Simulation summary

With optB88-vdW, we obtain for CsCl-type PdCa in Pm-3m (remark: doubtful) a mean Fermi velocity ⟨vF⟩ of 4.613 10⁵ m/s. Calculations on NaNiSb₂ (sodium nickel antimonide) in P-3m1 with DFT (r2SCAN) yield a bulk resistivity at room temperature of 19 uOhm cm.